DFT results

| formula | space group | system | functional | remark | result |
|---|---|---|---|---|---|
| BaSrTi2O6 (BST50) | C2/c | - | DFT-HSE06 | - | average volume per atom 16.7 Å³/atom |
| TlRb2NaF6 | R-3 | - | DFT-PBEsol | - | static dielectric constant ε0 10.1 |
| Al9La5 | R-3m | - | DFT-r2SCAN | - | formation energy from the elements -0.51 eV/atom |
| β-lanthanum pentaborate | - | - | DFT-r2SCAN | - | ε∞ 2.99; ionic permittivity 5.21; n 1.73; optical anisotropy Δn 0.030; reflectance R (hν < Eg) 0.071; electronic polarizability volume 14.2 Å³ per formula unit |
| BiMnCsCl6 | P312 | - | r2SCAN0 | - | magnetic moment 0.56 μ_B/atom |
| Au2RhTi | P4/nmm | - | DFT-r2SCAN | - | density of states at the Fermi level 0.62 per eV per atom |
| skutterudite CoAs3 | Im-3 | - | DFT-r2SCAN | - | formation energy from the elements -0.29 eV/atom |
| C | R-3m | - | r2SCAN+SOC | The undoped crystal's own electrons and holes change the coefficient by 10 μV/K or more up to 10²⁰ per cm³ at 300 K, up to 10²⁰ at 600 K and up to 10²⁰ at 900 K, and the second set's often at heavier doping and lower temperature too. Those values, of which some even have their sign reversed, hang on the overlap, and on giving electrons and holes the same relaxation time. r2SCAN can close a real gap. HSE06 gives these bands no gap | intrinsic carrier concentration ni at T = 300 K 3.2e+19 cm⁻³; intrinsic carrier concentration ni at T = 600 K 5.6e+19 cm⁻³; intrinsic carrier concentration ni at T = 900 K 8.1e+19 cm⁻³ |
| HgTlCsBr4 | P21/m | - | r2SCAN+rVV10 | - | hole effective mass along [010] 1.3 m_0; hole effective mass at 10 degrees from the direction perpendicular to the bc plane 3.0 m_0; hole effective mass at 10 degrees from the crystallographic c direction 4.0 m_0 |
| Fe21Zr2B6 | Fm-3m | - | DFT-r2SCAN | - | density of states at the Fermi level 0.52 per eV per atom |
| Ca5Ge3O11 | P-1 | point defect Ge_i | DD-RSH-CAM | further charges may be stable | transition level ε(4+/2+) measured from the VBM 3.06 eV; transition level ε(4+/2+) measured down from the CBM 4.09 eV; transition level ε(2+/0) measured from the VBM 4.78 eV; transition level ε(2+/0) measured down from the CBM 2.37 eV |
| VFe4Ir | F-43m | - | DFT-r2SCAN | - | DOS(EF) (with SOC) 1.04 per eV per atom; atomization energy per atom with SOC 4.99 eV/atom |
| TaCs2Br4I2 | I4/mmm | - | vdW-DF-C09 | doubtful: a missing or small moment may come from starting with too little spin, or none | mean density of states in a window of roughly ±0.2 eV centred on EF 1.087 states/eV per atom |
| η-AuSn4 | Ccce | dilute Nb solute | DFT-r2SCAN | it replaces Au; with a chemical potential of -0.29 eV for the replaced atom | enthalpy of solution from the pure element 0.52 eV |
| K2PaF7 (potassium heptafluoroprotactinate(V)) | C2/c | - | DFT-HSE06 | - | theoretical min. direct gap 6.36 eV; bandgap calculated with spin–orbit coupling (SOC) 6.00 eV; theoretical Eg^dir (with SOC) 6.00 eV |
| AlMo2W | P42/mmc | - | DFT-r2SCAN | - | modulus of elasticity in shear 138 GPa; elastic modulus (E) 348 GPa; Poisson's coefficient ν 0.26; volumetric mass density 11 g/cm3; modulus of hydrostatic compression 247 GPa; universal anisotropy factor AU 0.21 |
| FeCoF4 | Pnc2 | - | r2SCAN+U | - | average volume per atom 11.9 Å³/atom |
| Ag2CdSnTe3S | Cm | - | r2SCAN+SOC | The undoped crystal's own electrons and holes change the coefficient by 10 μV/K or more up to 10¹⁸ per cm³ at 300 K, up to 10¹⁹ at 600 K and up to 10²⁰ at 900 K, and the second set's often at heavier doping and lower temperature too. Those values, of which some even have their sign reversed, hang on the gap, and on giving electrons and holes the same relaxation time. r2SCAN usually makes a gap too narrow. HSE06 gives these bands a gap of 0.57 eV | Seebeck coefficient along the maximum-conductivity direction at zero doping and T = 300 K -33 μV/K; Seebeck coefficient along the maximum-conductivity direction at zero doping and T = 600 K 0 μV/K; Seebeck coefficient along the maximum-conductivity direction at zero doping and T = 900 K 22 μV/K; Seebeck coeff. (intrinsic, 2nd most conductive direction, 300 K) -244 μV/K; Seebeck coeff. (intrinsic, 2nd most conductive direction, 600 K) -159 μV/K; Seebeck coeff. (intrinsic, 2nd most conductive direction, 900 K) -135 μV/K |
| Tl2LaAcTe3Se | C2/m | -1% isotropic strain within the (001) plane | PBE0 | - | theoretical lowest direct bandgap 2.599 eV |
| La2In8Ga | P4/mmm | - | DFT-r2SCAN | - | closest In–Ga contact distance 2.89 Å; In–In nearest-neighbor distance 3.13 Å; closest La–In contact distance 3.33 Å |
| RuNbSi2 | P4/nmm | - | PET-OMat-S (machine-learned potential) | - | elastic stiffness c44 107.2 GPa; polycrystalline Poisson's ratio ν (Hill average) 0.252; longitudinal sound velocity vl (polycrystalline) 6.409 km s⁻¹; transverse sound velocity vt of the polycrystalline aggregate 3.690 km s⁻¹; Debye temperature from elastic constants 492.6 K |
| Cu4Lu3Ge4 | Immm | - | DFT-r2SCAN | - | Lu 5d electron count per atom (filled states) 2.3; occupied Lu 5d band center relative to the Fermi level -3.14 eV; Lu 4f electron count per atom (filled states) 14; occupied Lu 4f band center relative to the Fermi level -5.02 eV; Cu 3d electron count per atom (filled states) 9.7; occupied Cu 3d band center relative to the Fermi level -3.51 eV |
| HfSe2 (hafnium diselenide) | Pbca | - | DFT-PBEsol | - | formation energy from the elements -1.19 eV/atom |
| Ag2SrF8 | I422 | conduction electrons | r2SCAN+SOC | - | Seebeck coefficient (1e+18 cm⁻³ doping, 600 K) -799 μV/K; Seebeck coefficient (1e+19 cm⁻³ doping, 600 K) -601 μV/K; Seebeck coefficient (1e+20 cm⁻³ doping, 600 K) -403 μV/K; Seebeck coefficient (1e+21 cm⁻³ doping, 600 K) -206 μV/K |